crystal, space group, method, remark, magnetic moment [μB per atom]
monoclinic tantalum niobium carbide (Ta₂Nb₂C₃), C2/m, r2SCAN, -, 0.0
orthorhombic dysprosium palladium antimonide (DyPdSb), Pnma, r2SCAN, 4f moments left out, 0.0